Simulation summary

- amorphous hafnium aluminum silicon oxynitride (Al/(Hf+Al+Si) = 0.34, Si/(Hf+Al+Si) = 0.28, N/(N+O) = 0.12): r2SCAN with HSE06's shift (remark: a learned potential made the glass) calculated Tauc gap 4.907 eV, refractive index at 633 nm 1.883
- a-Si0.7Ge0.16Al0.14O1.93: r2SCAN with HSE06's shift (remark: a learned potential made the glass) calculated Tauc gap 6.285 eV, refractive index at 633 nm 1.503
- amorphous Hf54Si25Al21 oxynitride with 30% N: r2SCAN with HSE06's shift (remark: a learned potential made the glass) calculated Tauc gap 4.189 eV, refractive index at 633 nm 2.087
- amorphous Zr31Ti28Al23Lu18 oxide: r2SCAN with HSE06's shift (remark: a learned potential made the glass) calculated Tauc gap 4.374 eV, refractive index at 633 nm 2.084
- a-Nb0.54Ta0.46O2.5: r2SCAN with HSE06's shift (remark: a learned potential made the glass) calculated Tauc gap 4.167 eV, refractive index at 633 nm 2.121
- amorphous Si60B20Ca20 oxide: r2SCAN with HSE06's shift (remark: a learned potential made the glass) calculated Tauc gap 6.885 eV, refractive index at 633 nm 1.536
- a-Ge0.24Se0.56S0.2: r2SCAN with HSE06's shift (remark: a learned potential made the glass; this method failed a lab check: Tauc gap, between like materials) calculated Tauc gap 1.932 eV
- a-Sn0.65Ge0.28In0.07O1.965: r2SCAN with HSE06's shift (remark: a learned potential made the glass) calculated Tauc gap 2.388 eV, refractive index at 633 nm 2.025